{"formula": "In4NPAs2", "sg": "R3m", "case": "+1% uniaxial strain along [1-100]", "xc": "DFT (PBEsol)", "lowest optical-branch frequency at the BZ center (negative for an imaginary mode) [cm⁻¹]": 32.83}
{"formula": "LiCa2ICl3F", "sg": "#2", "xc": "HSE06 hybrid DFT", "calculated E_gap [eV]": 5.96}